Calculated properties

Within LAK, Li4BeP2 in Pmm2 is found to have a total magnetic moment of 0.00 μB/formula unit.

Within r2SCAN, KBaCoH6 in F-43m is found to have a magnetic moment of 0.00 μB per formula unit.

Within r2SCAN+U, Ni6SeO8 in Fm-3m is found to have a net magnetic moment of 0.00 μB/formula unit.

CaCuSb in P63/mmc was studied in HSE06, where its total magnetic moment equals 0.00 μB per formula unit.

Within HSE06, KTaO2 in P63/mmc is found to have a net moment per formula unit of 0.00 μB.

TlMn2S4 in P2/m was studied in r2SCAN+U, where its total spin moment per formula unit equals 7.0 μB.

Ba2O in Ibam was studied in HSE06, where its net moment per formula unit equals 0.00 μB.

Ba4PtTe in R-3m was studied in r2SCAN+rVV10, where its total spin moment equals 0.00 μB/formula unit.

GeF3 in Fm-3m was studied in HSE06, where its magnetic moment equals 0.00 μB per formula unit.

Within r2SCAN+U, Cu3FeO6 in Cmmm is found to have a total spin moment per formula unit of 0.00 μB.

Within r2SCAN, CoAgNi5 in R3m (remark: another spin order may be lower) is found to have a total magnetic moment of 5.46 μB/formula unit.

TlGaO2 in R32 was studied in r2SCAN+rVV10, where its magnetic moment equals 0.00 μB per formula unit.

BaAl2O(BO3)2 in R32 was studied in r2SCAN+rVV10, where its total magnetic moment equals 0.00 μB/formula unit.

Within r2SCAN, La3Mg in P63/mmc (remark: the magnetic order is undecided) is found to have a total magnetic moment of 0.4 μB/formula unit.

Within HSE06, RaPbF4 in Cm is found to have a magnetic moment per formula unit of 0.00 μB.

Within r2SCAN, AgZn2InSe4 in Pmn21 is found to have a net magnetic moment of 0.00 μB per formula unit.

Within r2SCAN+rVV10, Mn6C2N in I41/amd is found to have a total magnetic moment per formula unit of 0.00 μB.

Within r2SCAN, ZnGaN2 in P-3m1 is found to have a net magnetic moment of 0.00 μB per formula unit.

Within r2SCAN, ScMoB4 in Pbam is found to have a magnetic moment of 0.00 μB per formula unit.

Within r2SCAN, CaAg2CuF8 in I-4 (remark: another spin order may be lower) is found to have a magnetic moment of 1.00 μB per formula unit.

Within r2SCAN+U, CeU2O7 in Imm2 is found to have a net magnetic moment of 2.0 μB/formula unit.

Within HSE06, Mg2MnWO6 in R3 is found to have a total spin moment of 0.00 μB/formula unit.

Ni3SO6 in R-3 was studied in r2SCAN, where its net magnetic moment equals 0.00 μB per formula unit.

Within r2SCAN, AcNiGa in P4/nmm is found to have a magnetic moment of 0.00 μB per formula unit.